Computed values

[DFT-r2SCAN] La3Si2O [C2/c]: La 5d partial density of states at the Fermi level per eV per La atom = 0.78, La 4f partial density of states at the Fermi level per eV per La atom = 0.082, Si 3p partial density of states at the Fermi level per eV per Si atom = 0.18, O 2p partial density of states at the Fermi level per eV per O atom = 0.041
[DFT-r2SCAN] GdCdSn2 [P4/mmm]: Gd 5d partial density of states at the Fermi level per eV per Gd atom = 0.41, Gd 4f partial density of states at the Fermi level per eV per Gd atom = 0.086, Cd 4d partial density of states at the Fermi level per eV per Cd atom = 0.008, Sn 5s partial density of states at the Fermi level per eV per Sn atom = 0.057, Sn 5p partial density of states at the Fermi level per eV per Sn atom = 0.33
[DFT-r2SCAN] Mg6AuIn [P-6m2]: Au 5d partial density of states at the Fermi level per eV per Au atom = 0.037, In 5s partial density of states at the Fermi level per eV per In atom = 0.076, In 5p partial density of states at the Fermi level per eV per In atom = 0.39
[DFT-r2SCAN] Li2ScPaSe4 [P2/m]: Sc 3d partial density of states at the Fermi level per eV per Sc atom = 0.91, Pa 6d partial density of states at the Fermi level per eV per Pa atom = 0.31, Pa 5f partial density of states at the Fermi level per eV per Pa atom = 1.44, Se 4p partial density of states at the Fermi level per eV per Se atom = 0.040
[DFT-r2SCAN] Sr4YIn5 [P4/mmm]: Sr 4d partial density of states at the Fermi level per eV per Sr atom = 0.35, Y 4d partial density of states at the Fermi level per eV per Y atom = 0.74, In 5s partial density of states at the Fermi level per eV per In atom = 0.046, In 5p partial density of states at the Fermi level per eV per In atom = 0.48
[DFT-r2SCAN] Ca3WN3 [P63/m]: Ca 3d partial density of states at the Fermi level per eV per Ca atom = 0.33, W 5d partial density of states at the Fermi level per eV per W atom = 0.38, N 2p partial density of states at the Fermi level per eV per N atom = 0.067
[DFT-r2SCAN] Mn3Si [I4/mmm]: Mn 3d partial density of states at the Fermi level per eV per Mn atom = 0.47, Si 3p partial density of states at the Fermi level per eV per Si atom = 0.070
[DFT-r2SCAN] Sm5Ru19P12 [P-62m]: Sm 5d partial density of states at the Fermi level per eV per Sm atom = 0.37, Ru 4d partial density of states at the Fermi level per eV per Ru atom = 0.59, P 3p partial density of states at the Fermi level per eV per P atom = 0.12
[DFT-r2SCAN] ordered RhGe0.5Si0.5 [Pmn21]: Rh 4d partial density of states at the Fermi level per eV per Rh atom = 0.50, Ge 4s partial density of states at the Fermi level per eV per Ge atom = 0.035, Ge 4p partial density of states at the Fermi level per eV per Ge atom = 0.20, Si 3p partial density of states at the Fermi level per eV per Si atom = 0.18
[DFT-r2SCAN] Zr2CoPt9 [P4/mmm]: Zr 4d partial density of states at the Fermi level per eV per Zr atom = 0.20, Co 3d partial density of states at the Fermi level per eV per Co atom = 0.49, Pt 5d partial density of states at the Fermi level per eV per Pt atom = 0.61
[DFT-r2SCAN] Mg6Ir7Al16 [Fm-3m]: Ir 5d partial density of states at the Fermi level per eV per Ir atom = 0.43, Al 3p partial density of states at the Fermi level per eV per Al atom = 0.38
[DFT-r2SCAN] YZrFe4Si4 [P4/mmm]: Y 4d partial density of states at the Fermi level per eV per Y atom = 0.38, Zr 4d partial density of states at the Fermi level per eV per Zr atom = 0.43, Fe 3d partial density of states at the Fermi level per eV per Fe atom = 0.48, Si 3p partial density of states at the Fermi level per eV per Si atom = 0.11
[DFT-r2SCAN] Sc2Zn [Pnma]: Sc 3d partial density of states at the Fermi level per eV per Sc atom = 0.44, Zn 3d partial density of states at the Fermi level per eV per Zn atom = 0.012
[DFT-r2SCAN] Na5Co2S5 [I4mm]: Co 3d partial density of states at the Fermi level per eV per Co atom = 0.75, S 3p partial density of states at the Fermi level per eV per S atom = 0.15
[DFT-r2SCAN] CaCu2Sn2 [C2/m]: Ca 3d partial density of states at the Fermi level per eV per Ca atom = 0.30, Cu 3d partial density of states at the Fermi level per eV per Cu atom = 0.093, Sn 5s partial density of states at the Fermi level per eV per Sn atom = 0.043, Sn 5p partial density of states at the Fermi level per eV per Sn atom = 0.45
[DFT-r2SCAN] Sr3Mg2In3 [Cmcm]: Sr 4d partial density of states at the Fermi level per eV per Sr atom = 0.61, In 5s partial density of states at the Fermi level per eV per In atom = 0.029, In 5p partial density of states at the Fermi level per eV per In atom = 1.04
[DFT-r2SCAN] HfRh4Ga3 [P4/mmm]: Hf 5d partial density of states at the Fermi level per eV per Hf atom = 0.28, Rh 4d partial density of states at the Fermi level per eV per Rh atom = 0.36, Ga 4s partial density of states at the Fermi level per eV per Ga atom = 0.050, Ga 4p partial density of states at the Fermi level per eV per Ga atom = 0.21
[DFT-r2SCAN] Ba2Ag6Zn3 [P-62m]: Ba 5d partial density of states at the Fermi level per eV per Ba atom = 0.66, Ag 4d partial density of states at the Fermi level per eV per Ag atom = 0.029, Zn 3d partial density of states at the Fermi level per eV per Zn atom = 0.005
[DFT-r2SCAN] TiNb [P21/m]: Ti 3d partial density of states at the Fermi level per eV per Ti atom = 1.40, Nb 4d partial density of states at the Fermi level per eV per Nb atom = 1.06
[DFT-r2SCAN] BaLa2Mg2In2 [R-3m]: Ba 5d partial density of states at the Fermi level per eV per Ba atom = 0.30, La 5d partial density of states at the Fermi level per eV per La atom = 0.92, La 4f partial density of states at the Fermi level per eV per La atom = 0.047, In 5s partial density of states at the Fermi level per eV per In atom = 0.010, In 5p partial density of states at the Fermi level per eV per In atom = 0.15
[DFT-r2SCAN] UN [R-3m]: U 6d partial density of states at the Fermi level per eV per U atom = 0.21, U 5f partial density of states at the Fermi level per eV per U atom = 0.96, N 2p partial density of states at the Fermi level per eV per N atom = 0.024
[DFT-r2SCAN] Nb5GaB2 [I4/mcm]: Nb 4d partial density of states at the Fermi level per eV per Nb atom = 0.63, Ga 4s partial density of states at the Fermi level per eV per Ga atom = 0.016, Ga 4p partial density of states at the Fermi level per eV per Ga atom = 0.13, B 2p partial density of states at the Fermi level per eV per B atom = 0.14
[DFT-r2SCAN] Ti4CuSnN2 [P-6m2]: Ti 3d partial density of states at the Fermi level per eV per Ti atom = 0.58, Cu 3d partial density of states at the Fermi level per eV per Cu atom = 0.13, Sn 5s partial density of states at the Fermi level per eV per Sn atom = 0.011, Sn 5p partial density of states at the Fermi level per eV per Sn atom = 0.062, N 2p partial density of states at the Fermi level per eV per N atom = 0.038
[r²SCAN+rVV10] Y4SnBi2 [I-42d]: Y 4d partial density of states at the Fermi level per eV per Y atom = 0.57, Sn 5s partial density of states at the Fermi level per eV per Sn atom = 0.006, Sn 5p partial density of states at the Fermi level per eV per Sn atom = 0.091, Bi 6s partial density of states at the Fermi level per eV per Bi atom = 0.009, Bi 6p partial density of states at the Fermi level per eV per Bi atom = 0.078
[r²SCAN+U] Ce5Hf2O12 [C2/m]: Ce 5d partial density of states at the Fermi level per eV per Ce atom = 0.019, Ce 4f partial density of states at the Fermi level per eV per Ce atom = 3.07, Hf 5d partial density of states at the Fermi level per eV per Hf atom = 0.008, O 2p partial density of states at the Fermi level per eV per O atom = 0.031
[DFT-r2SCAN] HfTa5Mo6 [Immm]: Hf 5d partial density of states at the Fermi level per eV per Hf atom = 0.75, Ta 5d partial density of states at the Fermi level per eV per Ta atom = 0.46, Mo 4d partial density of states at the Fermi level per eV per Mo atom = 0.92
[DFT-r2SCAN] Ta3GaSi [Cmmm]: Ta 5d partial density of states at the Fermi level per eV per Ta atom = 0.41, Ga 4s partial density of states at the Fermi level per eV per Ga atom = 0.006, Ga 4p partial density of states at the Fermi level per eV per Ga atom = 0.093, Si 3p partial density of states at the Fermi level per eV per Si atom = 0.050
[DFT-r2SCAN] BaCu4Ga2 [I4/mcm]: Ba 5d partial density of states at the Fermi level per eV per Ba atom = 0.67, Cu 3d partial density of states at the Fermi level per eV per Cu atom = 0.15, Ga 4s partial density of states at the Fermi level per eV per Ga atom = 0.054, Ga 4p partial density of states at the Fermi level per eV per Ga atom = 0.78
[DFT-r2SCAN] FrKN4 [I41/amd]: N 2p partial density of states at the Fermi level per eV per N atom = 0.62
[DFT-r2SCAN] Ba2Cu4BiSb3 [P-4m2]: Ba 5d partial density of states at the Fermi level per eV per Ba atom = 0.19, Cu 3d partial density of states at the Fermi level per eV per Cu atom = 0.15, Bi 6s partial density of states at the Fermi level per eV per Bi atom = 0.034, Bi 6p partial density of states at the Fermi level per eV per Bi atom = 0.50, Sb 5s partial density of states at the Fermi level per eV per Sb atom = 0.029, Sb 5p partial density of states at the Fermi level per eV per Sb atom = 0.46
[DFT-r2SCAN] SrYPt2P2 [P-3m1]: Sr 4d partial density of states at the Fermi level per eV per Sr atom = 0.081, Y 4d partial density of states at the Fermi level per eV per Y atom = 0.17, Pt 5d partial density of states at the Fermi level per eV per Pt atom = 0.15, P 3p partial density of states at the Fermi level per eV per P atom = 0.18
[DFT-r2SCAN] La4Ni [I4/m]: La 5d partial density of states at the Fermi level per eV per La atom = 0.84, La 4f partial density of states at the Fermi level per eV per La atom = 0.090, Ni 3d partial density of states at the Fermi level per eV per Ni atom = 0.62